Calculated properties

When LaAuSi [#194] is calculated with HSE06, the calculated band gap is 0.00 eV.
We ran PET-OMAD-S (machine-learned potential) on La$_3$Pd$_4$Ga$_4$ [#71] (remark: doubtful: it relaxed to a cell whose proportions differ from the given one's by over 8%) and found that its shear modulus (Hill average) is 26.40 GPa, its Young's modulus (Hill average) is 71.80 GPa, its Poisson's ratio (Hill average) is 0.360, its longitudinal speed of sound in a polycrystal is 3.830 km/s, its transverse speed of sound in a polycrystal is 1.791 km/s and its elastic Debye temperature is 219.1 K.
When the Eu$_2$Co$_{12}$P$_7$(11$\bar{2}$0) surface [#174] (Co termination above Eu$_2$P) is calculated with r2SCAN, the work function is 2.85 eV.
We ran HSE06 on GeSi10C5 [P3m1] (remark: doubtful: it includes the strain energy of another functional's geometry) and found that its energy of formation is 0.66 eV per atom.
We ran r2SCAN on V$_5$Mo$_4$Ni [#123] (remark: metallic, and in good metals electrons carry most of the heat) and found that its bulk over shear modulus is 3.34, its longitudinal sound speed is 6.15 km/s, its transverse sound speed is 2.84 km/s, its mean sound speed is 3.20 km/s, its Debye temperature is 396 K and its minimum lattice thermal conductivity is 1.1 W/(m K).
When CdZnS$_2$ [#115] (at 300 K) is calculated with r2SCAN, the median free path (heat carriers) is 170 nm, the median speed (heat carriers) is 2.2 km/s and the median lifetime (heat carriers) is 74 ps.
We ran r²SCAN+rVV10 on RbMnPS$_4$ [#140] and found that its energy above hull is 100 meV/atom, its cohesive energy is 3.69 eV/atom and its density is 2.36 g/cm³.
When Ge$_5$S$_2$Se$_2$Te [#160] is calculated with r2SCAN, the density is 5.033 g/cm³, the mean distance to the nearest neighbour is 2.619 Å, the lattice constant a is 3.914 Å, the lattice constant c is 53.18 Å and the mean distance from the Ge site to its 6 nearest neighbours is 2.896 Å.
When Co$_4$Si$_5$ [#11] is calculated with r2SCAN, the colour CIELAB (L*) is 73, the colour CIELAB (a*) is 0.00, the colour CIELAB (b*) is 1 and the colour CIELAB (C*) is 1.
When half-Heusler MgNiSb is calculated with r2SCAN, the resistivity rise at 300 K is 0.37 % per K, the resistivity at 77 K is 1.2 μΩ cm, the resistivity of 8nm wire along best of three axes at 300 K is 19 μΩ cm, the current weighted mean free path at 300 K is 13 nm, the Drude lifetime at 300 K is 16 fs and the electronic thermal conductivity by Wiedemann Franz at 300 K is 85 W/(m K).
When TiVCo$_2$Sb$_2$ [#115] is calculated with PBEsol, the lowest optical phonon at the zone centre (negative if imaginary) is 91.57 cm⁻¹.
We ran r2SCAN on Ca2BiO4 [Fd-3m] and found that its mean Bader basin volume (Ca) is 11.5 Å³, its mean Bader basin volume (Bi) is 20.2 Å³ and its mean Bader basin volume (O) is 16.4 Å³.
We ran r2SCAN on Y$_6$SnSe$_2$S$_3$ [#12] and found that its elastic constant (C46) is -10.8 GPa.
When LaPdZnSi$_2$ [#119] is calculated with r²SCAN with the coupling to phonons, the Sommerfeld coefficient γ in r2SCAN, with any correction for spin-orbit coupling is 3.63 mJ/(mol K²).
We ran r²SCAN+rVV10 on C14H17FN2O2S [P21] and found that its distance to the next valence band is 0.00 eV.
When an a-La$_{0.9}$Sn$_{0.1}$O$_{1.55}$/gallium nitride gate stack is calculated with dielectric-dependent PBE0 (remark: a learned potential made the glass), the calculated insulator gap is 4.792 eV.